Computed values

With PBEsol, we obtain for Ba2Sr2ZnCd (Amm2) a unit-cell volume (12 atoms) of 472.9 Å³. Calculations on Cd3MgS2Te2 (Cm, #8) with r2SCAN yield a unit cell volume of 467.4 Å³ and a number of atoms in the cell of 16. With PBE, we obtain for Au2LiPt (P2/m, #10) a unit cell volume of 196.4 Å³ and a number of formula units Z of 3. Calculations on InN4PZn2 (I-4, #82) with HSE06 yield a unit cell volume (16 atoms) of 184.9 Å³. With r2SCAN, we obtain for C3Sc4Sn3V2 (C2/c, #15) a unit cell volume (Z = 4) of 780.5 Å³. With SevenNet-0 (machine-learned potential), we obtain for BiCo2GaO6 (R3, #146) (remark: not the ground state) a unit cell volume (hexagonal axes, 30 atoms) of 333.1 Å³. Calculations on Co3Al2Si3O12 (Ia-3d) with vdW-DF3-opt2 yield a unit cell volume (Z = 8) of 1509 Å³. With r2SCAN, we obtain for ZrMnSb (Pnma) a cell volume (Z = 4) of 236.9 Å³. Calculations on Cd6SSe2Te3 (P31m, #157) with PBEsol yield a volume of the unit cell (Z = 1) of 365.3 Å³. Calculations on AlCMo2 MAX phase with r²SCAN+rVV10 yield a volume of the conventional unit cell (Z = 2) of 105.0 Å³. With PET-MAD-S 1.6 (machine-learned potential), we obtain for As2In6PSb3 (P3m1, #156) a unit cell volume of 373.1 Å³ and a number of formula units Z of 1. With r2SCAN, we obtain for Zr3MoC4 (C2/m) a cell volume V of 196.0 Å³ and a number of atoms in the cell of 16.